compound & symmetry & theory & result \\
\hline
tetragonal manganese selenide & I-4m2 & DFT-PBEsol & cell volume 92.03 Å³; number of atoms in the cell 4 \\
β-cobalt aluminide & - & DFT (LDA) & cell volume (2 atoms) 21.67 Å³; volume per atom 10.83 Å³ \\
Nb10O23 & C2/m & DFT-r2SCAN & cell volume (Z = 2) 918.1 Å³ \\
Ru4Ni5 & I4/mmm & SevenNet-l3i5 (machine-learned potential) & cell volume 221.0 Å³; number of atoms in the cell 18 \\
tetragonal Sc$_{3}$Al$_{2}$N$_{5}$ (scandium aluminum nitride) & I4/mmm & PET-MAD-S 1.6+D3(BJ) (machine-learned potential) & cell volume 201.9 Å³; number of formula units Z 2; volume per atom 10.09 Å³ \\
tetragonal FrCuF$_{3}$ (francium copper fluoride) & I4/mcm & DFT-r2SCAN & cell volume 350.8 Å³; number of atoms in the cell 20; volume per atom 17.54 Å³ \\
Zr5TiN2 & Pmn21 & DFT-r2SCAN & cell volume 554.2 Å³; number of atoms in the cell 32 \\
tetragonal Sc-Zr-Cu compound Sc$_{5}$ZrCu$_{4}$ & P4/mmm & DFT-r2SCAN & cell volume (Z = 1) 183.2 Å³ \\
monoclinic Cu-Ag-Au compound Cu$_{4}$Ag$_{3}$Au$_{2}$ & C2/m & DFT-r2SCAN & cell volume (18 atoms) 266.2 Å³ \\
hexagonal Pd$_{6}$SiSb$_{2}$ & P-62m & DFT-r2SCAN & cell volume 148.0 Å³; number of atoms in the cell 9 \\
rhombohedral HfTi$_{3}$CrC$_{5}$ (hafnium titanium chromium carbide) & R3m & PET-OMat-S (machine-learned potential) & cell volume (hexagonal axes) 309.6 Å³; number of atoms in the cell 30 \\
trigonal aluminum monofluoride & P321 & DFT-r2SCAN & cell volume (78 atoms) 998.4 Å³; volume per atom 12.80 Å³ \\
orthorhombic ScPdSi (scandium palladium silicide) & Pnma & r2SCAN+rVV10 & cell volume 196.6 Å³; number of formula units Z 4 \\
trigonal W$_{2}$S$_{3}$Te & P3m1 & r2SCAN+D3(BJ) & cell volume (6 atoms) 117.5 Å³; volume per atom 19.58 Å³ \\
tetragonal ADA (ammonium dihydrogen arsenate) & - & HSEsol & cell volume 448.8 Å³; number of formula units Z 4; volume per atom 9.350 Å³ \\
tetragonal SrZn$_{2}$SnSi (strontium zinc tin silicide) & I4mm & DFT-r2SCAN & cell volume (10 atoms) 217.6 Å³ \\
monoclinic Mg$_{2}$GaAl$_{3}$O$_{8}$ (magnesium gallium aluminum oxide) & Cm & MACE-MPA-0+D3(BJ) (machine-learned potential) & cell volume (28 atoms) 283.7 Å³ \\
cubic Nb$_{6}$V$_{2}$O$_{7}$ (niobium vanadium oxide) & Fm-3m & DFT-r2SCAN & cell volume (60 atoms) 679.2 Å³; volume per atom 11.32 Å³ \\
Mn3Ni2PtAs3 & I-4m2 & DFT-r2SCAN & cell volume 283.0 Å³; number of atoms in the cell 18; volume per atom 15.72 Å³ \\
tetragonal Ag$_{2}$TeI$_{4}$ & I4/m & DFT-r2SCAN & cell volume 521.9 Å³; number of formula units Z 2 \\
NaLiLuSbS4 & P2/m & DFT-PBEsol & cell volume 164.7 Å³; number of atoms in the cell 8; volume per atom 20.58 Å³ \\
monoclinic copper diphosphide & P2$_{1}$/c & DFT-r2SCAN & cell volume 191.8 Å³; number of atoms in the cell 12; volume per atom 15.98 Å³ \\
tetragonal LiSr$_{2}$Ge$_{2}$ (lithium strontium germanide) & P4/mbm & DFT-r2SCAN & cell volume 285.2 Å³; number of atoms in the cell 10 \\
orthorhombic Sr-In-Al compound SrInAl & Pnma & DFT-r2SCAN & cell volume 328.2 Å³; number of formula units Z 4 \\